r2SCAN predicts that ZrBe13 (Fm-3c, cubic) has a volume of the unit cell of 997.9 Å³ and a number of atoms in the cell of 112.

PBE predicts that ZrSnS4 (Pc, monoclinic) has a cell volume (Z = 2) of 259.2 Å³.

PBEsol gives Fr2Li2ZnHgSe4 (C222, orthorhombic) a unit-cell volume of 538.1 Å³ and a number of atoms in the cell of 20.

r2SCAN gives RbNa(BF4)2 (R-3m, rhombohedral) a unit cell volume (hexagonal axes) of 460.1 Å³, a number of atoms in the cell of 36 and a volume per atom of 12.78 Å³.

r2SCAN predicts that Al2TiSn3Ta2O16 (P2, monoclinic) has a unit cell volume of 259.2 Å³, a number of formula units Z of 1 and a volume per atom of 10.80 Å³.

PBEsol gives Y4Al5Zn (Amm2) a unit cell volume of 431.3 Å³ and a number of atoms in the cell of 20.

r2SCAN predicts that Sr4Fe4O11 (Pmmm) has a volume of the conventional unit cell of 226.5 Å³, a number of atoms in the cell of 19 and a volume per atom of 11.92 Å³.

MACE-MPA-0 (machine-learned potential) predicts that WNiP (P-62m, hexagonal) has a conventional cell volume of 110.0 Å³ and a number of formula units Z of 3.

r2SCAN+rVV10 predicts that BaAu2SiSe4 (C2221, orthorhombic) has a unit-cell volume of 851.5 Å³ and a number of formula units Z of 4.

r2SCAN predicts that NbInSn (P4/nmm, tetragonal) has a conventional cell volume of 131.9 Å³, a number of formula units Z of 2 and a volume per atom of 21.99 Å³.

r2SCAN gives Ba2H2BrCl (P4mm, tetragonal) a unit cell volume (6 atoms) of 146.9 Å³.

rVV10 predicts that Nb3TeSe5 (Cm) has a volume of the unit cell of 424.3 Å³, a number of formula units Z of 2 and a volume per atom of 23.57 Å³.